Calculated properties

Task: estimate the DFT-r2SCAN result for Zn3GaAlSe6 [No. 146] (remark: signs depend on the cell's orientation).
Answer: second-harmonic generation coefficient d33 30.9 pm/V, second-harmonic generation coefficient d31 -8.31 pm/V, second-harmonic generation coefficient d22 2.59 pm/V and second-harmonic generation coefficient d11 1.67 pm/V

Task: estimate the r2SCAN+rVV10 with HSE06 band edges result for N on O's site in dehydroxylated pyrophyllite (Al2Si4O11) [P-1] (site 2i at 0.4 0.18 0.63).
Answer: unpaired electron count at charge 0 1 and unpaired electron count at charge -1 0.00

Q: What does DFT-r2SCAN give for CdGaAsSe [No. 160]?
A: The theoretical band-gap energy is 0.58 eV.

Task: estimate the r2SCAN+U result for Tutton salt Rb2Mn(SeO4)2·6H2O.
Answer: EFG Vzz (Rb) 1.83 ×10²¹ V/m², ηQ(Rb) 0.62, modulus of the rubidium nuclear quadrupole coupling e²Qq/h 5.91 MHz, maximum rubidium nuclear quadrupole resonance (NQR) frequency 3.14 MHz, EFG Vzz (Mn) -2.89 ×10²¹ V/m² and ηQ(Mn) 0.39

Q: What does r2SCAN with HSE06 band edges give for a Sm interstitial (Sm_i) in CsSm(CO3)2 [No. 15] (remark: further charges may be stable; 4f levels left out)?
A: The (3+/+) level relative to the valence band maximum is 3.47 eV and the (3+/+) level's depth below the conduction band minimum is 2.58 eV.

Q: What does OFR2 give for Ni2CuGa [No. 123] (+6.75% shear, axes [110] and [001])?
A: The DOS within ~0.2 eV of EF is 0.339 states/eV per atom, the strain energy is 20.16 meV per atom and the shear stress is 8.418 GPa.

Task: estimate the r2SCAN+rVV10 result for Rb2TaCl6 [I4/mmm].
Answer: ΔEf -2.00 eV per atom
In experiments on Rb2TaCl6 (phase not stated), the formation enthalpy is -1669 kJ/mol, or -1.922 eV/atom (single crystal, 298 K).

Task: estimate the PET-OMat-S (machine-learned potential) result for BaSr2In3 [No. 123] (remark: doubtful: it relaxed to a cell whose proportions differ from the given one's by over 8%).
Answer: modulus of rigidity (Hill average) 14.42 GPa, modulus of elasticity (Hill average) 37.27 GPa, c11 38.73 GPa, c12 21.30 GPa, c13 27.59 GPa and c33 40.62 GPa

Task: estimate the r2SCAN with HSE06 band edges result for a vacant O site (Va_O) in smithsonite (ZnCO3) [No. 167].
Answer: (2+/+) level relative to the valence band maximum 2.26 eV, (2+/+) level's depth below the conduction band minimum 3.57 eV, (+/0) level relative to the valence band maximum 2.46 eV, (+/0) level's depth below the conduction band minimum 3.37 eV, (0/-) level relative to the valence band maximum 4.85 eV and (0/-) level's depth below the conduction band minimum 0.97 eV

Task: estimate the r2SCANh, of the electrons alone, at long wavelengths result for SrGa2B2O7 [No. 63].
Answer: birefringence Δn 0.068 and refr. index 1.707

Task: estimate the DFT-PBEsol result for Co4Al3Ge [No. 123] (under an applied pressure of 10 GPa).
Answer: lattice constant a 2.793 Å, c-axis length 11.14 Å, density 7.439 g/cm3 and mean NN distance 2.401 Å

Task: estimate the DFT-r2SCAN result for Ca2Rh3Si5 [No. 15].
Answer: reflectivity for light of wavelength 450 nm 41 %, reflectivity for light of wavelength 550 nm 45 %, reflectivity for light of wavelength 633 nm 49 % and reflectivity for light of wavelength 650 nm 50 %

Q: What does r2SCAN+rVV10 give for the cubic TiN(100)/cubic BP(100) interface?
A: The shortest distance across the interface is 1.46 Å and the interface dipole potential is -1.84 eV.

Q: What does r2SCAN+U give for O'3-NaMnO2?
A: The nearest-neighbour bond length d(Mn–O) is 1.93 Å and the nearest-neighbour bond length d(Na–O) is 2.34 Å.

Task: estimate the r2SCAN+rVV10 result for Rb2TcCl6 [No. 225].
Answer: EFG Vzz (Rb) 0.013 ×10²¹ V/m², ηQ(Rb) 0.00, modulus of the rubidium nuclear quadrupole coupling e²Qq/h 0.043 MHz, maximum rubidium nuclear quadrupole resonance (NQR) frequency 0.022 MHz, EFG Vzz (Tc) -0.009 ×10²¹ V/m² and ηQ(Tc) 0.00

Task: estimate the r2SCAN+rVV10 result for K3Fe2Se4 [No. 62].
Answer: shear modulus of elasticity 13.5 GPa, elastic modulus (E) 34.2 GPa, transverse contraction ratio 0.27, density 3.67 g/cm3, bulk modulus 24.7 GPa and AU 0.05